We ran r²SCAN+U on rhombohedral Sr₃GdCoO₆ [R-3c, No. 167] and found that its mn* parallel to the (001) plane is 8.4 m_0 and its c-axis electron effective mass is 6.1 m_0. When tetragonal NaCa₁₄B₅N₁₅ [P4/m, No. 83] is calculated with DFT (r2SCAN) (remark: the magnetic order is undecided), the magnetization M is 0.01 μB/atom. When BaCuPdF6 [C2] is calculated with r²SCAN+U, the per-atom electron population of the occupied F(2p) states is 5.7 and the fluorine 2p band centre (filled states only, valence band top at zero) is -3.57 eV. We ran r²SCAN+SOC on p-type carriers in monoclinic YAg₂SbS₄ [P2/m, No. 10] (remark: The undoped crystal's own electrons and holes change the coefficient by 10 μV/K or more up to 10¹⁸ per cm³ at 600 K and up to 10¹⁹ at 900 K, and the second set's often at heavier doping and lower temperature too. Those values hang on the gap, and on giving electrons and holes the same relaxation time. r2SCAN usually makes a gap too narrow. HSE06 gives these bands a gap of 0.79 eV) and found that its Seebeck coefficient at 900 K and a carrier concentration of 1e+18 cm⁻³ is 80 uV/K, its Seebeck coefficient at 900 K and a carrier concentration of 1e+19 cm⁻³ is 362 uV/K, its Seebeck coefficient at 900 K and a carrier concentration of 1e+20 cm⁻³ is 267 uV/K and its Seebeck coefficient at 900 K and a carrier concentration of 1e+21 cm⁻³ is 107 uV/K. When rhombohedral LaScPt₂ [R-3m, No. 166] is calculated with DFT (r2SCAN), the modulus of rigidity is 32.1 GPa, the Young's modulus is 86.4 GPa, the Poisson's coefficient ν is 0.35, the D_calc is 10.6 g cm⁻³, the bulk modulus B is 90.5 GPa and the A^U is 0.50. When orthorhombic Pd₂PtCu [Cmmm, No. 65] is calculated with DFT (r2SCAN), the second-order elastic constant C11 is 302 GPa, the second-order elastic constant C12 is 180 GPa, the second-order elastic constant C13 is 122 GPa, the second-order elastic constant C22 is 260 GPa, the second-order elastic constant C23 is 169 GPa and the second-order elastic constant C33 is 327 GPa. When orthorhombic Sr₄In₂Zn₆Sn₃Ge₅ [Fmm2, No. 42] (+1.5% (001) biaxial strain, out-of-plane dimension fixed) is calculated with DFT (r2SCAN), the ⟨dNN⟩ is 2.802 Å, the shortest center-to-vertex distance in the Zn coordination polyhedron is 2.479 Å and the longest Zn bond length in the first coordination shell is 2.879 Å. When orthorhombic Ta₂Nb₃Pt [Cmmm, No. 65] is calculated with r²SCAN+rVV10, the average volume per atom is 17.3 A^3/atom. When Mg15V [P-6m2] is calculated with DFT (r2SCAN), the N(EF) is 0.33 per eV per atom. We ran hybrid DFT (HSE06) on cubic AlP(100)/tetragonal ZnSiAs₂(100), fit 3 (remark: not checked against measurements) and found that its VBO (AlP − ZnSiAs₂) is -0.94 eV and its CBO (AlP − ZnSiAs₂) is -0.37 eV. We ran DFT (r2SCAN) on Y5Ge3 [P63/mcm] (at 600 K) and found that its median mean free path of heat-carrying phonons is 10 nm, its median vg of heat-carrying phonons is 2.7 km/s and its median relaxation time of heat-carrying phonons is 3.8 ps. We ran DFT (r2SCAN) on hexagonal Li₂Pt [P6/mmm, No. 191] and found that its absorptive part of the interband relative permittivity at 0.5 eV is 2.8, its absorptive part of the interband relative permittivity at 0.75 eV is 3.8, its absorptive part of the interband relative permittivity at 1 eV is 7.3, its absorptive part of the interband relative permittivity at 1.25 eV is 9.2, its absorptive part of the interband relative permittivity at 1.5 eV is 12 and its absorptive part of the interband relative permittivity at 2 eV is 9.4. We ran DFT (r2SCAN) on tetragonal Hf₂ZrNbO [P4/mmm, No. 123] and found that its spectral reflectance R(λ) at 450 nm is 51 %, its spectral reflectance R(λ) at 550 nm is 59 %, its spectral reflectance R(λ) at 633 nm is 58 % and its spectral reflectance R(λ) at 650 nm is 58 %. When Tm on Au's site in AuOF [R-3] is calculated with r²SCAN with HSE06 band edges, the unpaired electron count excluding 4f shells at charge +1 is 1 and the unpaired electron count excluding 4f shells at charge 0 is 0.00. We ran DFT (r2SCAN) on orthorhombic MnCo₂B (110) [Pnma, No. 62] and found that its work function is 4.71 eV. When Ru substituting for Ni in BaNiO3 [P63mc] (1 in 6) is calculated with DFT (r2SCAN), the total spin moment ms of the cell is 2 Bohr magnetons and the max. atomic spin moment ms is 1.281 Bohr magnetons. We ran DFT (r2SCAN) on monoclinic Cu₆Sn₅ (110) and found that its surface energy γ is 0.82 J m⁻². We ran DFT (r2SCAN) on Ga5Sn2 [C2/m] and found that its per-atom electron population of the occupied Sn(5p) states is 2.2 and its EF-referenced center of mass of the occupied Sn 5p partial DOS is -3.16 eV. When triclinic La₃AuS₆ [P-1, No. 2] ((001) biaxial strain, ε = -2.4%) is calculated with hybrid DFT (HSE06), the lowest optical-branch frequency at the BZ center (negative for an imaginary mode) is 42.71 cm-1. We ran DFT (r2SCAN) on Ta2Fe [I4/mmm] and found that its N(EF) with SOC is 0.40 per eV per atom and its cohesion energy calculated with SO coupling is 6.60 eV/atom. When Fm-3m CaSe(100) on C2/c Lu2SiO5(10-1) is calculated with r²SCAN+rVV10, the interface separation energy is 0.577 J m⁻², the minimum interfacial distance is 2.28 Å and the interface dipole is -0.525 eV. We ran r²SCAN+U on tetragonal CaMnO₂ [P4/mmm, No. 123] and found that its electric field gradient Vzz at Ca is -0.24 ×10²¹ V/m², its asymmetry parameter η of the Ca EFG tensor is 0.63, its modulus of the calcium nuclear quadrupole coupling e²Qq/h is 0.235 MHz, its highest-frequency Ca NQR line is 0.048 MHz, its electric field gradient Vzz at Mn is -0.44 ×10²¹ V/m² and its asymmetry parameter η of the Mn EFG tensor is 0.18. When In2SnTe2 [C2/m] is calculated with r²SCAN+rVV10, the electric field gradient Vzz at Sn is -10.4 ×10²¹ V/m². We ran DFT (r2SCAN) on Ta2NbRh [Ama2] and found that its 5d-projected local density of states at the Fermi level per eV per tantalum atom is 0.37, its 4d-projected local density of states at the Fermi level per eV per niobium atom is 0.47 and its 4d-projected local density of states at the Fermi level per eV per rhodium atom is 0.32.